HfNbONS2 (P21) / r2SCAN+rVV10 / density 6.88 g/cm^3 / E_compound − E_competing phases 66 meV atom⁻¹ / E_coh 6.48 eV per atom
Sr3BN3 (P4/mmm) / r²SCAN / density 4.27 g/cm^3 / E_compound − E_competing phases -38 meV atom⁻¹ / E_coh 4.82 eV per atom
CaF2-type platinum dialuminide / r²SCAN / density 8.04 g/cm^3 / E_coh 5.25 eV per atom / D(EF) 0.38 per eV per atom [measured: density 7.963 g/cm³ (X-ray)]
Ti2Mn3Al (C2/m) / r²SCAN / density 5.47 g/cm^3 / E_coh 3.97 eV per atom / D(EF) 0.97 per eV per atom
CsBiO3 (P63/mmc) / r2SCAN+rVV10 / density 6.15 g/cm^3 / E_compound − E_competing phases 118 meV atom⁻¹ / E_coh 3.56 eV per atom
Laves phase CsBi2 (Fd-3m) / r²SCAN / density 7.81 g/cm^3 / E_coh 2.10 eV per atom / D(EF) 0.44 per eV per atom
amorphous (BaO)0.436(Al2O3)0.212(HfO2)0.352 / r2SCAN+rVV10 (remark: a learned potential made the glass) / density 5.71 g/cm^3
Sr2Pd3AgBi4 (P-4m2) / r2SCAN+rVV10 / density 9.30 g/cm^3
YCo3H2 (R-3m) / r²SCAN / density 6.90 g/cm^3
Sr7PbO8 (Fm-3m) / r2SCAN+rVV10 / density 5.78 g/cm^3 / E_compound − E_competing phases 11 meV atom⁻¹ / E_coh 5.28 eV per atom
CuHg2GaS4 (I-42m) / r²SCAN / density 6.24 g/cm^3 / E_compound − E_competing phases 33 meV atom⁻¹ / E_coh 2.88 eV per atom
amorphous (Ta2O5)0.58(La2O3)0.42 / r2SCAN+rVV10 (remark: a learned potential made the glass) / density 7.33 g/cm^3
Fe5CoPt4 (Pmmm) / r²SCAN / density 13.8 g/cm^3
Cs2HgSnTe4 (Fddd) / r2SCAN+rVV10 / density 5.43 g/cm^3 / E_compound − E_competing phases 22 meV atom⁻¹ / E_coh 2.68 eV per atom
Hf14ZrTcO32 (P1) / r²SCAN / density 9.60 g/cm^3 / E_compound − E_competing phases 17 meV atom⁻¹ / E_coh 7.65 eV per atom
amorphous Si0.75Y0.17Al0.08O0.71N0.77 / r2SCAN+rVV10 (remark: a learned potential made the glass) / density 3.267 g/cm^3 / elastic modulus 151.915 GPa / average cation coordination number 4.379 / mean bond length ⟨d⟩ 1.869 Å / formation energy E_f -2.079 eV per atom